löllingite (FeAs<sub>2</sub>) was studied in r2SCAN + SOC (remark: The undoped crystal's own electrons and holes change the coefficient by 10 μV/K or more up to 10¹⁹ per cm³ at 600 K and up to 10²⁰ at 900 K, and the second set's often at heavier doping and lower temperature too. Those values, of which some even have their sign reversed, hang on the gap, and on giving electrons and holes the same relaxation time. r2SCAN usually makes a gap too narrow. HSE06 gives these bands a gap of 1.29 eV), where its undoped Seebeck coefficient at 300 K equals -165 μV K⁻¹, its undoped Seebeck coefficient at 600 K equals -113 μV K⁻¹ and its undoped Seebeck coefficient at 900 K equals -105 μV K⁻¹.